First-principles data

Formula & Space group & Theory & Result \\
\hline
K$_2$Ni$_3$PdF$_{12}$ & R-3m, no. 166 & r2SCAN+U & magnetic polarization J 0.087 T \\
NbV$_2$Se$_6$ & C2/m, no. 12 & r2SCAN+rVV10 & magnetic polarization J 0.17 T; spin polarisation at the Fermi level 76 % \\
CsV(C$_2$O$_4$)$_2$·6H$_2$O & C2/m, no. 12 & r2SCAN+U+rVV10 & magnetic polarization J 0.071 T \\
Zn$_2$MnV$_3$O$_8$ & C2/m, no. 12 & r2SCAN+U & magnetic polarization J 0.47 T \\
CdMnH$_2$Cl$_8$ & C2/m, no. 12 & r2SCAN+U+rVV10 & magnetic polarization J 0.13 T \\
C8H8Cl2CoN4S2 & C2/c & r2SCAN+rVV10 & magnetic polarization J 0.11 T \\
ScRu$_2$In & Fm-3m, no. 225 & r2SCAN meta-GGA & magnetic polarization J 0.070 T; spin polarisation at the Fermi level -19 % \\
AgZn$_2$MnSe$_4$ & I-42m, no. 121 & r2SCAN meta-GGA & magnetic polarization J 0.24 T; spin polarisation at the Fermi level 100 % \\
Rb$_2$Y$_2$PaTe$_6$ & C2/m, no. 12 & r2SCAN+rVV10 & magnetic polarization J 0.027 T \\
Eu(OH)F & C2/m, no. 12 & r2SCAN meta-GGA & magnetic polarization J 1.47 T \\
Li$_2$SrUF$_8$ & I-4, no. 82 & r2SCAN+U & magnetic polarization J 0.15 T \\
PuMg2Sb2 & P-3m1 & r2SCAN+rVV10 & magnetic polarization J 0.50 T; spin polarisation at the Fermi level 96 % \\
Cu$_2$MnGa & Fm-3m, no. 225 & r2SCAN meta-GGA & magnetic polarization J 0.88 T; spin polarisation at the Fermi level -10 % \\
ScFePt$_6$ & P4/mmm, no. 123 & r2SCAN meta-GGA & magnetic polarization J 0.50 T; spin polarisation at the Fermi level -1 % \\
CrRhPt$_2$ & P4/mmm, no. 123 & r2SCAN meta-GGA & magnetic polarization J 0.48 T; spin polarisation at the Fermi level 39 % \\
SrCoZnP & P4/nmm, no. 129 & r2SCAN+rVV10 & magnetic polarization J 0.073 T; spin polarisation at the Fermi level 30 % \\